MgNiCo$_{4}$O$_{8}$ [F-43m]; DFT-PBEsol (remark: doubtful; another spin order may be lower); net moment: 2.00 μB/formula unit
Mg$_{2}$PdCu$_{3}$ [R-3m]; DFT-r2SCAN; net moment: 0.00 μB/formula unit
YMn6Ge6 [P6/mmm]; DFT-PBEsol (remark: other calculations of this phase find no net moment); net moment: 11.50 μB/formula unit
Ag$_{3}$Cu$_{2}$F$_{7}$ [I4/mmm]; DFT-r2SCAN; net moment: 0.00 μB/formula unit
Zn$_{2}$OS [P4$_{1}$2$_{1}$2]; r²SCAN+rVV10; net moment: 0.00 μB/formula unit
MoIn$_{4}$ [Immm]; RPBE (remark: another spin order may be lower); net moment: 1.35 μB/formula unit
Si$_{4}$Te$_{5}$Se$_{3}$ [I-4]; DFT-r2SCAN; net moment: 0.00 μB/formula unit
Cu$_{2}$NiSe$_{3}$ [P-6m2]; DFT-PBE (remark: another spin order may be lower); net moment: 0.62 μB/formula unit
LiFeSe$_{2}$ [I-42d]; DFT-PBEsol (remark: not the ground state); net moment: 1.30 μB/formula unit
A15 Ti$_{3}$Au; DFT-r2SCAN; net moment: 0.00 μB/formula unit
inverse perovskite Sc$_{3}$AlN; SCAN; net moment: 0.00 μB/formula unit
Th3Si(P2O7)4 [P1]; DFT-r2SCAN; net moment: 0.00 μB/formula unit
FePdMg$_{2}$N [P4/mmm]; PBEsol+SOC; net moment: 0.16 μB/formula unit
barium hexafluoroplumbate(IV) [R-3]; DFT-r2SCAN; net moment: 0.00 μB/formula unit
V$_{3}$Mo$_{2}$GaC$_{4}$ [P-6m2]; DFT-r2SCAN; net moment: 0.00 μB/formula unit
LaSb2FeO6 [R3]; DFT-PBEsol (remark: another spin order may be lower); net moment: 5.0 μB/formula unit